Task: estimate the r²SCAN result for Cu1 Eu1 O6 Te1 in No. 163.
Answer: unit cell volume (18 atoms) 226.8 Å³

Q: What does r²SCAN give for C2 Hg2 Zr3 in No. 166?
A: The cell volume V (hexagonal axes, Z = 3) is 361.4 Å³.

Q: What does r²SCAN give for Nb2PtAu in Cmmm?
A: The unit cell volume (8 atoms) is 133.7 Å³.

Task: estimate the r2SCAN0 result for CdSc$_2$S$_4$ thiospinel.
Answer: unit cell volume 1243 Å³ and number of atoms in the cell 56

Task: estimate the r²SCAN result for Cu3 Sb1 in No. 139.
Answer: conventional cell volume (Z = 4) 256.8 Å³

Task: estimate the GGA-PBEsol result for rock salt MnO in No. 225 (remark: not the ground state).
Answer: unit cell volume (Z = 4) 81.72 Å³ and volume per atom 10.21 Å³

Task: estimate the r²SCAN result for NaAlSi2O6 in P2.
Answer: cell volume 280.8 Å³ and number of formula units Z 2

Q: What does PET-OMat-S (machine-learned potential) give for Co1 Ni1 Ru2 in No. 187?
A: The volume of the unit cell is 49.46 Å³, the number of atoms in the cell is 4 and the volume per atom is 12.36 Å³.